DFT results

BaPtO₂ (Cmcm), holes by r²SCAN + spin-orbit coupling (remark: The undoped crystal's own electrons and holes change the coefficient by 10 μV/K or more up to 10¹⁸ per cm³ at 900 K, and the second set's often at heavier doping and lower temperature too. Those values hang on the gap, and on giving electrons and holes the same relaxation time. r2SCAN usually makes a gap too narrow. HSE06 gives these bands a gap of 1.85 eV) => Seebeck coefficient at 300 K (doping 1e+18 per cm³) 707 μV/K, Seebeck coefficient at 300 K (doping 1e+19 per cm³) 509 μV/K, Seebeck coefficient at 300 K (doping 1e+20 per cm³) 310 μV/K, Seebeck coefficient at 300 K (doping 1e+21 per cm³) 107 μV/K